Computed values

crystal  space group  theory  result
trigonal CdMnPuO₆  #163  r²SCAN+U  minimum manganese–oxygen bond distance d_min 1.91 Å; minimum plutonium–oxygen bond distance d_min 2.06 Å; minimum cadmium–oxygen bond distance d_min 2.31 Å
trigonal K₃NaTe₂O₈  #164  r²SCAN  minimum tellurium–oxygen bond distance d_min 1.81 Å; minimum sodium–oxygen bond distance d_min 2.37 Å; minimum potassium–oxygen bond distance d_min 2.51 Å
orthorhombic CaYbInS₄  #62  r²SCAN+rVV10  minimum indium–sulfur bond distance d_min 2.42 Å; minimum ytterbium–sulfur bond distance d_min 2.71 Å; minimum calcium–sulfur bond distance d_min 2.80 Å
Ag6Au2Ga  C2/m  r²SCAN  minimum gold–gallium bond distance d_min 2.65 Å; distance between nearest silver atoms 2.77 Å; minimum silver–gallium bond distance d_min 2.79 Å
rhombohedral Pd₁₂Cu₆Sn  #148  r²SCAN  minimum palladium–copper bond distance d_min 2.65 Å; distance between nearest palladium atoms 2.65 Å; minimum palladium–tin bond distance d_min 2.77 Å
monoclinic CrBr₂  #12  r²SCAN+U+rVV10  minimum chromium–bromine bond distance d_min 2.55 Å
orthorhombic CsNa₂CuBr₄  #63  r²SCAN+rVV10  minimum copper–bromine bond distance d_min 2.42 Å; minimum sodium–bromine bond distance d_min 2.94 Å; minimum cesium–bromine bond distance d_min 3.53 Å
monoclinic Zn₂TiO₄  #12  r²SCAN  minimum zinc–oxygen bond distance d_min 1.88 Å; minimum titanium–oxygen bond distance d_min 1.96 Å
Fr2MoF6  I4/mmm  r²SCAN+U  minimum molybdenum–fluorine bond distance d_min 1.94 Å; minimum francium–fluorine bond distance d_min 3.25 Å
Zr3Ni  Pnma  r²SCAN  minimum zirconium–nickel bond distance d_min 2.57 Å
cubic ScCu₄Ga  #216  r²SCAN  distance between nearest copper atoms 2.43 Å; minimum copper–gallium bond distance d_min 2.85 Å; minimum scandium–copper bond distance d_min 2.85 Å
bonaccordite (Ni₂FeO₂(BO₃))  -  r²SCAN+U  minimum boron–oxygen bond distance d_min 1.37 Å; minimum nickel–oxygen bond distance d_min 1.96 Å; minimum iron–oxygen bond distance d_min 1.97 Å
InGa3  Fm-3m  r²SCAN  distance between nearest gallium atoms 2.98 Å; minimum indium–gallium bond distance d_min 2.98 Å
triclinic C₁₅H₁₂N₂O  #2  r²SCAN+rVV10  minimum carbon–hydrogen bond distance d_min 1.08 Å; minimum carbon–nitrogen bond distance d_min 1.30 Å; minimum carbon–oxygen bond distance d_min 1.35 Å; distance between nearest carbon atoms 1.38 Å
monoclinic SrPt(SO₄)₂  #12  r²SCAN  minimum sulfur–oxygen bond distance d_min 1.44 Å; minimum platinum–oxygen bond distance d_min 2.02 Å; minimum strontium–oxygen bond distance d_min 2.54 Å
monoclinic CsCuPSe₃  #14  r²SCAN+rVV10  minimum phosphorus–selenium bond distance d_min 2.19 Å; minimum copper–selenium bond distance d_min 2.36 Å; minimum cesium–copper bond distance d_min 3.54 Å